Compound, Space group, Theory, Heat of formation [eV per atom]
Fe2BP3O12, P63/m, BEEF-vdW, -1.97
Lu2AuCu, Pmc21, r2SCAN, -0.61